Computed values

Mg2Ge in P4/nmm by DFT (r2SCAN) => conventional cell volume (Z = 2) 121.3 Å³
ZrSe2 in P42/nmc by MACE-MPA-0 (machine-learned potential) => conventional cell volume (Z = 2) 146.2 Å³
Li4OS in P-43m by DFT-PBE => conventional cell volume 103.9 Å³, number of atoms in the cell 6, volume per atom 17.32 Å³
MnSi4Te2 in P-3m1, #164 by r2SCAN+rVV10 => conventional cell volume 164.4 Å³, number of formula units Z 1, volume per atom 23.49 Å³
LiPd2Y3Zn2 in R-3m, #166 by revPBE => conventional cell volume (hexagonal axes) 558.1 Å³, number of atoms in the cell 24
Mn4Nb2O9 in P-3c1, #165 by r2SCAN+U => conventional cell volume 351.0 Å³, number of atoms in the cell 30, volume per atom 11.70 Å³
TaON in R-3m by r2SCAN+D4 => conventional cell volume (hexagonal axes) 211.9 Å³, number of atoms in the cell 18, volume per atom 11.77 Å³
Na2MgSe2 in Ibam by DFT-PBEsol => conventional cell volume 500.9 Å³, number of formula units Z 4
AuIrO2 in P6_3/mmc, #194 by SG4 => conventional cell volume 103.8 Å³, number of atoms in the cell 8, volume per atom 12.98 Å³
GeSi5 in P3m1, #156 by DFT-PBE => conventional cell volume 125.5 Å³, number of atoms in the cell 6, volume per atom 20.92 Å³
F34Fe7Sn7 in C2/m, #12 by DFT (r2SCAN) (remark: not the ground state) => conventional cell volume 1360 Å³, number of atoms in the cell 96
Mg2Pt3Zn in P-3m1, #164 by DFT (r2SCAN) => conventional cell volume 89.52 Å³, number of formula units Z 1